With r²SCAN, we obtain for the MgZnS2(103) surface (I-42d) a surface energy per unit area of 0.74 J m-2.
Calculations on the ZrRh2Cd(331) surface (Fm-3m) with r²SCAN yield a surface energy per unit area of 1.92 J m-2.
Calculations on the RbC2N7O6(010) surface (P-1) (top layer O, then O and N) with r²SCAN yield a surface energy per unit area of 0.08 J m-2.
With r²SCAN, we obtain for the SrNi2Al9(10-10) surface (P6/mmm) (non-spin-polarized) a surface energy per unit area of 1.08 J m-2.